compound  symmetry  system  theory  result
BeAlAsTe  R3m, rhombohedral  -  HSE06  calculated least direct gap 2.83 eV
silver nitrate  R3c, rhombohedral  strontium incorporated on the silver sublattice (Sr_Ag)  r²SCAN with HSE06 band edges  unpaired electrons (charge +1) 0.00; unpaired electrons (charge 0) 1; unpaired electrons (charge -1) 0.00